Simulation summary

* Ni2AlGa (space group P4/mmm): HSE12 lowest q = 0 optical phonon frequency ν$_{opt}$ (minus sign if imaginary) 115.3 cm^-1
* BaAl(BO3)F2 (space group P-62c), temperature: 300: HSE BTE-predicted c-direction phonon thermal conductivity κ$_{ph}$ at 300 K in HSE06 1.73 W/(m K)
* Y3RhAu2In3 (space group P-62m): r²SCAN average Bader volume of Y 15.8 Å^3, average Bader volume of Rh 23.1 Å^3, average Bader volume of Au 30.1 Å^3, average Bader volume of In 23.0 Å^3
* Ca6GaN5 (space group P63/mcm): r²SCAN percent change in lattice parameter a per 1% change in volume 0.32, percent c-axis strain at 1% volumetric strain 0.35